Simulation summary

DFT (PBEsol) predicts that ordered In0.5Al0.5N [R-3m] (shear strain of +2.25% between the [1-100] and [0001] directions) has a longitudinal acoustic velocity (polycrystalline average) of 7.622 km s⁻¹, a polycrystalline shear wave velocity of 4.454 km s⁻¹ and a θD from elastic constants of 673.7 K.
PET-OMat, quasi-harmonic to first order (on a structure that the potential relaxed and DFT didn't) predicts that Na2TmTl5 [P4/mmm] has an αL (directional avg., 300 K, ML potential) of 30.4 ×10⁻⁶ K⁻¹, a Grüneisen parameter γ at 300 K (MLIP) of 1.82, a linear thermal expansion coefficient along the a axis at 300 K from a machine-learning potential of 4.5 ×10⁻⁶ K⁻¹, a linear thermal expansion coefficient along the b axis at 300 K from a machine-learned potential of 4.5 ×10⁻⁶ K⁻¹ and an αc (300 K, MLIP) of 82.1 ×10⁻⁶ K⁻¹.
r2SCAN+U gives divanadium trioxide [C2/c] a calculated density of 4.90 g/cm3. In the lab, V2O3 (corundum, R-3c) shows a density of 4.87 g/cm³ (given as specific gravity).
PET-MAD-S 1.6 (machine-learned potential) predicts that WMo2 [P-3m1] has a formation enthalpy of 0.0 eV atom⁻¹.
r2SCAN, of the electrons alone, at long wavelengths gives monocalcium silicate-walstromite a refractive index n of 1.673 and an optical anisotropy Δn of 0.031. Measurements on it find a refractive index of 1.61 (wollastonite, at 589 nm, anisotropic crystal) and a size of the birefringence of 0.014 (wollastonite, single crystal, at 589 nm).
r2SCAN+rVV10 gives antimonic oxide [C2/c] a G-modulus of 91 GPa and an elastic modulus of 229 GPa.
DFT (r2SCAN) gives the neodymium cobalt silicide NdCoSi2 [Cmcm] a formation enthalpy of -0.7 eV atom⁻¹.
PBEsol with the coupling to phonons gives MgNi2Sn [Fm-3m] an electronic specific heat coefficient γ of 5.98 mJ/(mol K²).
DFT (PBEsol) gives NaCl-type barium monoselenide (biaxially strained by -2% in the (001) plane) an arithmetic mean of the Voigt and Reuss shear moduli of 24.02 GPa, a Hill Young's modulus EH of 61.56 GPa, an E_strain of 10.37 meV per atom, a mean in-plane stress σ∥ (positive = tensile) of -2.384 GPa and a Poisson's ratio (Voigt–Reuss–Hill average) of 0.281.
RPBE+D3 gives the magnesium zinc oxide MgZn2O3 [I-4m2] (under uniaxial strain of +4.5% in the [001] direction, other dimensions fixed) an effective mass of electrons of 0.22 m₀.
r2SCAN, of the electrons alone, at long wavelengths predicts that the thallium tantalum tungsten oxide TlTaWO6 [Imma] has a refractive index n of 2.300 and an optical anisotropy Δn of 0.046.
DFT (r2SCAN) predicts that paracelsian (barium aluminum silicate) has a formation enthalpy of -3.3 eV atom⁻¹. In experiments on BaAl2Si2O8 (phase not stated), the formation enthalpy is -4222.1 kJ/mol (298 K).
DFT (r2SCAN) gives the lutetium scandium aluminum oxide LuScAl2O6 [Pmc2_1] a clamped-ion permittivity ε∞ computed with the r2SCAN functional of 3.98.
DFT (r2SCAN) gives Y3C2Br [P-3m1] (biaxially strained by -1.5% in the (0001) plane) a calculated minimum direct energy gap of 0.324 eV.
DFT (PBEsol) gives the titanium tantalum carbide TiTaC2 [R-3m] (remark: without LO-TO splitting) a highest-frequency Γ mode without LO–TO splitting of 728 cm-1.
PBE+rVV10L predicts that GeSSe [P3m1] (remark: doubtful: it includes the strain energy of another functional's geometry) has a formation enthalpy of -0.2 eV atom⁻¹.
DFT (r2SCAN) predicts that Li2TlBO3 [Pmmn] has a net spin moment of 0.0 μ_B/atom.
DFT (r2SCAN) gives the yttrium iridium phosphide YIrP [I4_1md] (wavelength: 1240, thickness: 10) a CIELAB chroma of 4, a flat-surface solar absorptance of 48 %, a luminous transmittance in daylight (10 nm film) of 29 %, a photon-energy span of the hyperbolic band of 0.00 eV and a ΔR between polarizations at 1240 nm of 0 points.
DFT (r2SCAN) gives the potassium tungsten oxide KW2O6 [P4/mmm] a direction-averaged CLTE at 300 K (full QHA with r2SCAN) of 4.9 ×10⁻⁶ K⁻¹ and a magnitude of negative relative to positive mode contributions to the thermal expansion coefficient at 300 K (r2SCAN) of 4 %.
DFT (r2SCAN) predicts that the cesium beryllium titanium oxide Cs2BeTiO4 [F-43m] has a net spin moment of 0.0 μ_B/atom.
DFT (r2SCAN) gives SrIrBe [Imma] a formation enthalpy of -0.1 eV atom⁻¹.
DFT (r2SCAN) gives DySI [P21/c] a calculated density of 6.27 g/cm3 and a decomposition energy (negative if stable) of 77 meV per atom. Experiment gives DySI (hexagonal) a density of 5.23 g/cm³ (X-ray density).
DFT (r2SCAN) gives the rubidium sodium hydride RbNa2H3 [Immm] a calculated density of 2.03 g/cm3, a decomposition energy (negative if stable) of 14 meV per atom and an atomization energy per atom of 1.91 eV atom⁻¹.
DFT (r2SCAN) gives W3SiP2 [P-62m] a formation enthalpy of -0.3 eV atom⁻¹.